DFT results

## K₂PbMnI₆ (space group R-3, #148)
r²SCAN+U+rVV10 results
hull distance: 49 meV/atom
density ρ: 4.46 g/cm3
heat of formation with spin-orbit effects included: -1.069 eV/atom